DFT results

At the r²SCAN+rVV10 level, Be4PoTe3 (I-42m) shows a cell volume V of 368.0 Å³ and a number of atoms in the cell of 16.

At the r²SCAN level, Cs3Rb2UO6 (C2/m) shows a cell volume (24 atoms) of 538.3 Å³ and a volume per atom of 22.43 Å³.